First-principles data

Formula	Space group	Case	Functional	50% thermal conductivity accumulation frequency at 100 nm grain size [cm^-1]	90% thermal conductivity accumulation frequency at 100 nm grain size [cm^-1]
CuAl5Te8	C2	at 300 K	r2SCAN+rVV10	43	87
antimony pentoxide	C2/c, no. 15	at T = 300 K	r²SCAN	100	228
Ca1 O2 V1	R-3m, no. 166	at T = 600 K	r2SCAN+U	162	291
Pb1 Sb2 Te4	R-3m, no. 166	at T = 300 K	r2SCAN+rVV10	39	105
As2 Cu1 La2 O2 Zn1	P-4m2, no. 115	at T = 300 K	r²SCAN	79	374
monoclinic calcium gallate	-	at T = 600 K	r²SCAN	45	242
Ga1 O4 Pd1 Zn1	C2/m, no. 12	at T = 300 K	r²SCAN	86	212
calcium sulfate	P6_422, no. 181	at T = 600 K	r²SCAN	63	213
Bi1 Ir1 Mg2 O8	Cmmm, no. 65	at T = 300 K	r²SCAN	82	210
Ni2 O6 Sr1 Te1	R3, no. 146	at T = 600 K	r2SCAN+U	67	163
As1 Mg2 Mn1 O6	P1, no. 1	at T = 300 K	r2SCAN+U	125	280
double perovskite Ca2GaTaO6	-	at T = 300 K	r²SCAN	89	311
α-gadolinium molybdate	-	at T = 300 K	r²SCAN	69	454
Ni1 O6 Sn1 Te1	P-31c, no. 163	at T = 300 K	r2SCAN+U	111	238
BaMn(CO3)F2	P63/m	at 300 K	r2SCAN+U	62	273
strontium hydride iodide	P4/nmm, no. 129	at T = 300 K	r2SCAN+rVV10	56	106
calcium ferrite-type CaAl2O4	Pnma, no. 62	at T = 300 K	r²SCAN	191	365
TaMnRuSn	F-43m	at 600 K	r²SCAN	107	207
Hf1 O5 Y2	Cmcm, no. 63	at T = 600 K	r²SCAN	79	286
Cd1 In4 P4 Se1	R3m, no. 160	at T = 600 K	r2SCAN+rVV10	65	112
ordered Mg0.4Zn0.6Se0.2S0.8	I-4m2, no. 119	at T = 600 K	r²SCAN	65	133
ordered SrSe0.8S0.2	I4/mmm, no. 139	at T = 300 K	r2SCAN+rVV10	82	131
Ca1 Cu1 Ge2 O6	P2_1/c, no. 14	at T = 600 K	r²SCAN	71	212
silver metagermanate	P2_12_12_1, no. 19	at T = 300 K	r²SCAN	40	207